Q: What does SevenNet-0 (machine-learned potential) give for Ni12SnSi3 [P4/mmm]?
A: The cell volume V is 180.3 Å³, the number of atoms in the cell is 16 and the volume per atom is 11.27 Å³.